{"formula": "VTeS2", "sg": "P2/m", "xc": "r2SCAN+rVV10", "magnitude of the V spin magnetic moment with spin-orbit coupling [μB]": 0.85, "total spin moment M_spin with spin–orbit coupling (SOC) [μB per formula unit]": 0.79}
{"formula": "TlBeMnS3", "sg": "Cmcm", "xc": "r²SCAN", "magnitude of the Mn spin magnetic moment with spin-orbit coupling [μB]": 3.64}
{"formula": "FePt6Cu2", "sg": "P42/mnm", "xc": "r²SCAN", "magnitude of the Fe spin magnetic moment with spin-orbit coupling [μB]": 3.49, "magnitude of the Pt spin magnetic moment with spin-orbit coupling [μB]": 0.20, "total spin moment M_spin with spin–orbit coupling (SOC) [μB per formula unit]": 4.66}
{"formula": "K2PbCuF8", "sg": "P-1", "xc": "r²SCAN", "magnitude of the Cu spin magnetic moment with spin-orbit coupling [μB]": 0.73, "total spin moment M_spin with spin–orbit coupling (SOC) [μB per formula unit]": 1.00}
{"formula": "TiAu", "sg": "P4/mmm", "xc": "r²SCAN", "magnitude of the Ti spin magnetic moment with spin-orbit coupling [μB]": 0.79}
{"formula": "CoIrGa2", "sg": "P4/mmm", "xc": "r²SCAN", "magnitude of the Co spin magnetic moment with spin-orbit coupling [μB]": 1.27}
{"formula": "Ca2FeWO6", "sg": "P1", "xc": "r2SCAN+U", "magnitude of the Fe spin magnetic moment with spin-orbit coupling [μB]": 3.42}
{"formula": "MnPd4Au2", "sg": "P1", "xc": "r²SCAN", "magnitude of the Mn spin magnetic moment with spin-orbit coupling [μB]": 4.24}
{"formula": "TlCrI4", "sg": "C2/c", "xc": "r2SCAN+U+rVV10", "magnitude of the Cr spin magnetic moment with spin-orbit coupling [μB]": 3.20}
{"formula": "Nb2VPt", "sg": "P42/mmc", "xc": "r²SCAN", "magnitude of the V spin magnetic moment with spin-orbit coupling [μB]": 1.54}
{"formula": "Sr4CrRe2O12", "sg": "R-3m", "xc": "r2SCAN+U", "magnitude of the Cr spin magnetic moment with spin-orbit coupling [μB]": 2.28, "magnitude of the Re spin magnetic moment with spin-orbit coupling [μB]": 0.18, "total spin moment M_spin with spin–orbit coupling (SOC) [μB per formula unit]": 2.06}
{"formula": "Li8PuO6", "sg": "R-3", "xc": "r2SCAN+U", "magnitude of the Pu spin magnetic moment with spin-orbit coupling [μB]": 3.40, "total spin moment M_spin with spin–orbit coupling (SOC) [μB per formula unit]": 3.84}
{"formula": "Na5UO5", "sg": "C2/m", "xc": "r2SCAN+U", "magnitude of the U spin magnetic moment with spin-orbit coupling [μB]": 0.84}
{"formula": "Pd5Pt4Ag", "sg": "P4/mmm", "xc": "r²SCAN", "magnitude of the Pd spin magnetic moment with spin-orbit coupling [μB]": 0.00, "magnitude of the Pt spin magnetic moment with spin-orbit coupling [μB]": 0.00, "total spin moment M_spin with spin–orbit coupling (SOC) [μB per formula unit]": 0.00}
{"formula": "Cs2AgHgF6", "sg": "I4/mmm", "xc": "r²SCAN", "magnitude of the Ag spin magnetic moment with spin-orbit coupling [μB]": 0.51}
{"formula": "Cu2Cr3SnS8", "sg": "R-3m", "xc": "r²SCAN", "magnitude of the Cr spin magnetic moment with spin-orbit coupling [μB]": 2.73}